When Ag1 Ba1 in Pnma, #62 is calculated with r2SCAN meta-GGA, the highest phonon frequency is 97 cm-1, the mean phonon frequency is 66 cm-1, the Debye temperature of the mean phonon frequency is 127 K, the widest phonon gap is 0 cm-1, the zero point energy is 12.3 meV/atom and the isochoric specific heat at 298 K is 0.202 J/(g K).
When a Na(100) [Im-3m]/Fe<sub>4</sub>N(100) [Pm-3m] stack is calculated with r2SCAN+rVV10, the work of separation is 1.29 J/m², the shortest distance across is 2.95 Å and the contact potential is -1.51 eV.
When ordered Cd<sub>0.25</sub>Mg<sub>0.75</sub>O in Cmmm, #65 is calculated with BEEF-vdW, the shear modulus (Hill average) is 85.20 GPa, the Young's modulus (Hill average) is 212.3 GPa, the Poisson's ratio (Hill average) is 0.246, the longitudinal speed of sound in a polycrystal is 7.280 km/s and the transverse speed of sound in a polycrystal is 4.224 km/s.
We ran r2SCAN+rVV10 on Ac1 Na3 Sc2 Te6 in C2/m, #12 and found that its energy above hull is 29 meV/atom, its cohesive energy is 4.02 eV/atom, its density is 5.12 g/cm³ and its formation energy with spin-orbit coupling is -1.453 eV/atom.
When Pu2Pd2In in P4/mbm is calculated with PET-OMat-S (machine-learned potential) (remark: not the ground state), the volume is 22.8 Å³ per atom.
When O8 Pu1 S2 Tl1 in C2/m, #12 is calculated with r2SCAN meta-GGA, the energy above hull is 0.0 meV/atom, the cohesive energy is 4.77 eV/atom, the density is 5.47 g/cm³ and the formation energy with spin-orbit coupling is -1.909 eV/atom.
When Lu1 N3 W1 in P2<sub>1</sub>/m, #11 is calculated with rev-vdW-DF2, the hole mass (harmonic mean over directions) is 0.690 m_e.
When Cr3 Mg2 S8 Y1 in R-3m, #166 is calculated with r2SCAN meta-GGA, the electron mass (in the ab plane) is 0.84 m_e and the electron mass (along c) is 17 m_e.
When a Tl-on-Si substitution in pyrite-type SiN<sub>2</sub> (1 of 16 replaced) is calculated with GGA-PBEsol, the calculated widest gap near the Fermi level is 3.973 eV and the calculated gap between filled and empty levels is 0.000 eV.
When Au1 In3 Pd4 in P4/mmm, #123 is calculated with r2SCAN meta-GGA, the reflectance (450 nm) is 40 %, the reflectance (550 nm) is 44 %, the reflectance (633 nm) is 64 % and the reflectance (650 nm) is 67 %.
When the ZrNi<sub>2</sub>Si<sub>2</sub>/Si(001) metal-semiconductor junction is calculated with r2SCAN with HSE06 band edges (remark: this method failed its lab check), the electron barrier is 0.40 eV and the hole barrier is 0.72 eV.
We ran r2SCAN meta-GGA on Ba1 Rh1 Sn4 in Cmcm, #63 and found that its plasma frequency is 4.24 eV, its rms Fermi velocity is 6.72 ×10⁵ m/s, its resistivity times mean free path is 19.5 ×10⁻¹⁶ Ω m², its lowest plasma frequency is 3.85 eV, its highest plasma frequency is 4.50 eV and its resistivity times mean free path along best axis is 17.0 ×10⁻¹⁶ Ω m².
When Ir1 Pt1 Sn2 in Pmma, #51 is calculated with r2SCAN meta-GGA, the unscreened plasma energy of free electrons is 6.30 eV, the least unscreened plasma energy over polarisations is 5.17 eV, the lowest plasmon is 15.71 eV, the plasmonic quality −ε1/ε2 at 633 nm is 0.42, the sunlight absorbed by an opaque piece is 37 % and the daylight through a 10 nm film is 33 %.
When Cl6 Ga2 Zn1 in C2/c, #15 is calculated with r2SCAN+rVV10, the energy above hull is 36 meV/atom, the cohesive energy is 3.01 eV/atom and the density is 2.96 g/cm³.
When Ca2 Cu3 Si1 in P6<sub>3</sub>/mmc, #194 is calculated with r2SCAN meta-GGA, the energy of formation is -0.26 eV per atom.
When an Al-on-Zn substitution in Be1 Ge2 N4 Zn1 in I-4, #82 is calculated with HSE06 hybrid DFT, the transition level above valence band (+1/0) is 3.79 eV and the transition level below conduction band (+1/0) is 0.04 eV.
When Ba2 O10 Ta2 Te1 in Pbca, #61 is calculated with r2SCAN meta-GGA, the elastic constant (C11) is 213 GPa, the elastic constant (C12) is 51.2 GPa, the elastic constant (C13) is 54.3 GPa, the elastic constant (C22) is 117 GPa, the elastic constant (C23) is 50.8 GPa and the elastic constant (C33) is 147 GPa.
When Pt12 Ta1 Y3 in P4/mmm, #123 is calculated with r2SCAN meta-GGA, the bulk modulus is 204 GPa.
We ran HSEsol on LiCuSc2O2Se2 in P-4m2 and found that its net moment is 0.00 μB per atom.
We ran r2SCAN+D3(BJ) on a 2D sheet of I2 Mg2 Se1 in P-3m1, #164 (thickness of 3 layers) and found that its surface ionization energy is 6.42 eV.
We ran r2SCAN meta-GGA on Al1 Fe1 O4 in I4<sub>1</sub>md, #109 and found that its net moment is 0.00 μB per atom.
When Co2 Mg1 Ta1 in Fm-3m, #225 (fixed MgZrCo<sub>2</sub> cell) is calculated with DFT-LDA, the density of states within about 0.2 eV of the Fermi level is 0.800 states/eV per atom, the mean Fermi velocity is 2.854 10⁵ m/s, the spin polarisation near the Fermi level is 21.13 % and the largest spin moment on one atom is 0.382 μB.
When La2 Ni3 in Immm, #71 is calculated with r2SCAN meta-GGA, the mean Bader charge (La) is 1.14 e and the mean Bader charge (Ni) is -0.76 e.
We ran HSE06 hybrid DFT on TaSi<sub>2</sub>(10-10)/Si(001) interface with As substituted for Si (2D concentration of 1.12×10¹⁴ atoms per cm²) (remark: the contact is strongly strained; the reference site may not be converged; an idealized interface; the same calculation in r2SCAN failed its lab check) and found that its segregation energy (from the interior of Si) is -0.91 eV, its segregation energy (from the interior of TaSi2) is -0.99 eV and its partition energy (inside TaSi2 less inside Si) is 0.07 eV.
We ran r2SCAN meta-GGA on hurlbutite (CaBe<sub>2</sub>(PO<sub>4</sub>)<sub>2</sub>) and found that its energy above hull is 0.0 meV/atom, its cohesive energy is 5.92 eV/atom and its density is 2.90 g/cm³. Experimentally, it has a density of 2.88 g/cm³ (hurlbutite, X-ray cell).
When La6 O12 Sn1 in P-1, #2 is calculated with r2SCAN meta-GGA, the mean Bader basin volume (La) is 18.9 Å³, the mean Bader basin volume (Sn) is 10.7 Å³ and the mean Bader basin volume (O) is 15.5 Å³.
We ran r2SCAN+rVV10 on an YPd<sub>3</sub>(110) [Pm-3m]/LaLuO<sub>3</sub>(100) [Pnma] stack and found that its shortest distance across is 2.16 Å.
When the (001) surface of tetragonal CaTiO3 in I4/mcm (ending in CaO over TiO2 and, on the other side, ending in TiO2 over CaO) is calculated with r2SCAN meta-GGA, the mean surface energy is 1.31 J/m², the filled surface states above valence top is 1.07 eV and the mean tensile surface stress averaged over directions is 1.1 N/m.
When Fr1 O18 P6 V1 Zn1 in P1, #1 is calculated with r2SCAN+U, the site moments (V) is 1.57 μB.
When Sr2(OH)2ICl in P3m1 is calculated with r2SCAN meta-GGA, the nearest neighbours (O–H) is 0.97 Å, the nearest neighbours (Sr–O) is 2.51 Å, the nearest neighbours (H–Cl) is 2.85 Å and the nearest neighbours (H–I) is 3.07 Å.
When a (1-12)-oriented Be1 Hg8 S16 Zn7 surface in P1, #1 is calculated with r2SCAN meta-GGA, the surface energy is 0.41 J/m².
We ran r2SCAN, with independent particles on As1 Bi1 Zn1 in P1, #1 and found that its film's extinction coefficient k at 193 nm is 2.10 and its film's refractive index n at 193 nm is 0.89.